DFT results

1. defect chalcopyrite CdIn2Te4 (I-4): DFT (r2SCAN) cell volume (Z = 2) 508.3 Å³
2. rhombohedral In<sub>2</sub>Al<sub>5</sub>P<sub>3</sub>Sb<sub>4</sub> (R3m): PET-OMat-S (machine-learned potential) cell volume (hexagonal axes, Z = 3) 1158 Å³
3. cubic Cr<sub>8</sub>Fe<sub>15</sub>C<sub>6</sub> (Fm-3m): DFT-PBE cell volume (116 atoms) 1143 Å³
4. triclinic AgInP<sub>2</sub>Se<sub>5</sub>S (P1): HSE06+D3 cell volume 249.4 Å³, number of atoms in the cell 10